Computed values

PBEsol+DMFT predicts that BaNiSnSb (space group Cmcm, #63) has an electronic heat capacity coefficient γ of 4.564 mJ/(mol K²).
PBEsol+DMFT predicts that RuGa2Al6 (space group P-62m, #189) has an electronic heat capacity coefficient γ of 6.300 mJ/(mol K²).
PBEsol+DMFT predicts that BaPbHfNbO6 (space group P42/mmc) has an electronic heat capacity coefficient γ of 11.80 mJ/(mol K²).
PBEsol+DMFT gives MgTi2N (space group C2/m) an electronic heat capacity coefficient γ of 9.892 mJ/(mol K²).
PBEsol+DMFT gives Ta2W2Co (space group I4/mmm) (on the lattice of Ta2W2Ru) an electronic heat capacity coefficient γ of 26.485 mJ/(mol K²).
PBEsol+DMFT predicts that CaRhSi (space group P4/nmm, #129) has an electronic heat capacity coefficient γ of 3.411 mJ/(mol K²).
PBEsol+DMFT gives ScFe2Ga4 (space group I4/mmm) (at 2 GPa) an electronic heat capacity coefficient γ of 96.81 mJ/(mol K²).
PBEsol+DMFT predicts that TiSnPt3Se10 (space group P3m1, #156) has an electronic heat capacity coefficient γ of 4.92 mJ/(mol K²).